Computed values

Cr2GeO4F2 in Pnma by r2SCAN (remark: not the ground state) → volume of the unit cell 394.3 Å³, number of formula units Z 4
Co2Sc2O7 in Fd-3m by r2SCAN → volume of the unit cell 849.2 Å³, number of formula units Z 8, volume per atom 9.650 Å³
PbSe₂ in No. 227 by HSE06 → volume of the unit cell 1427 Å³, number of atoms in the cell 48, volume per atom 29.72 Å³
NiCo₃ScO₈ in No. 12 by r2SCAN+U → volume of the unit cell 280.3 Å³, number of formula units Z 2
half-Heusler MnIrSb in F-43m by r2SCAN → volume of the unit cell (Z = 4) 228.6 Å³, volume per atom 19.05 Å³
half-Heusler TiRuSb by r2SCAN → volume of the unit cell (Z = 4) 229.9 Å³
KZrTe₂ in No. 160 by TM → volume of the unit cell (hexagonal axes, 12 atoms) 365.1 Å³
Zn₆Bi₃As in No. 166 by PET-MAD-S 1.6 (machine-learned potential) → volume of the unit cell (hexagonal axes, 30 atoms) 758.4 Å³
PrSmNBr₃ in No. 12 by r2SCAN+rVV10 → volume of the unit cell (Z = 4) 655.7 Å³, volume per atom 27.32 Å³
ZnNi₂Cu₃ in No. 191 by HSE06 → volume of the unit cell 77.53 Å³, number of atoms in the cell 6, volume per atom 12.92 Å³
LaVO₄ in No. 88 by r2SCAN → volume of the unit cell 323.0 Å³, number of atoms in the cell 24
In4TeSe2S in Fmm2 by PET-OMat-S (machine-learned potential) → volume of the unit cell 954.0 Å³, number of atoms in the cell 32
B₂SbN in No. 115 by PBE → volume of the unit cell (4 atoms) 48.91 Å³, volume per atom 12.23 Å³
ordered AlP₀.₅Sb₀.₅ in No. 115 by PBEsol → volume of the unit cell (4 atoms) 98.23 Å³, volume per atom 24.56 Å³
Zr₃HfSi₄ in No. 6 by PBEsol → volume of the unit cell 137.0 Å³, number of formula units Z 1
LaScGaN₃ in No. 9 by r2SCAN → volume of the unit cell 365.5 Å³, number of atoms in the cell 24